{"compound": "Eckstrom–Adcock carbide (Fe7C3)", "space_group": "P63mc", "experiment": "density = 7.61 g/cm³ (hexagonal, 300 K)", "method": "DFT-r2SCAN", "ΔE_hull [meV/atom]": 200, "cohesive energy of the solid [eV per atom]": 5.35, "DOS(EF) [per eV per atom]": 0.46, "unrenormalised electronic heat capacity coefficient [mJ/(mol K²)]": 10.9, "crystallographic density Dx [g/cm3]": 7.77}
{"compound": "TaMo3", "space_group": "P21/m", "method": "DFT-r2SCAN", "ΔE_hull [meV/atom]": 7, "cohesive energy of the solid [eV per atom]": 6.35, "DOS(EF) [per eV per atom]": 0.39, "unrenormalised electronic heat capacity coefficient [mJ/(mol K²)]": 3.72, "crystallographic density Dx [g/cm3]": 12.06, "energy of formation including the spin-orbit interaction [eV per atom]": -0.137}
{"compound": "Cr2RhTe4", "space_group": "Fdd2", "method": "DFT-r2SCAN", "ΔE_hull [meV/atom]": 57, "cohesive energy of the solid [eV per atom]": 3.46, "DOS(EF) [per eV per atom]": 0.34, "unrenormalised electronic heat capacity coefficient [mJ/(mol K²)]": 5.67, "crystallographic density Dx [g/cm3]": 7.07, "energy of formation including the spin-orbit interaction [eV per atom]": -0.386}
{"compound": "MoRu2", "system": "(0001) film, about 13 Å thick", "method": "PBEsol+DMFT", "electronic specific heat coefficient [mJ/(mol K²)]": 7.794}
{"compound": "AgSeS", "space_group": "R3m", "method": "DFT-r2SCAN", "ΔE_hull [meV/atom]": 44, "cohesive energy of the solid [eV per atom]": 2.82, "DOS(EF) [per eV per atom]": 0.46, "unrenormalised electronic heat capacity coefficient [mJ/(mol K²)]": 3.27, "crystallographic density Dx [g/cm3]": 5.29}
{"compound": "Ge2Te", "space_group": "Cmcm", "method": "PET-MAD, harmonic, at constant volume, on a structure that the potential relaxed and DFT didn't", "harmonic heat capacity at 298 K by a learned potential [J/(mol K)]": 70.8}
{"compound": "CsRb2Bi", "space_group": "Fm-3m", "method": "r2SCAN+rVV10", "vibrational entropy at 50 K [J/(mol K)]": 76.4, "vibrational entropy at 100 K [J/(mol K)]": 138.0, "vibrational entropy at 200 K [J/(mol K)]": 204.8, "vibrational entropy at 298 K [J/(mol K)]": 244.4, "vibrational entropy at 600 K [J/(mol K)]": 313.6, "vibrational entropy at 1000 K [J/(mol K)]": 364.8}
{"compound": "Y4InGa12", "space_group": "Im-3m", "method": "DFT-r2SCAN", "ΔE_hull [meV/atom]": 47, "cohesive energy of the solid [eV per atom]": 3.62, "DOS(EF) [per eV per atom]": 0.44, "unrenormalised electronic heat capacity coefficient [mJ/(mol K²)]": 17.5, "crystallographic density Dx [g/cm3]": 6.49}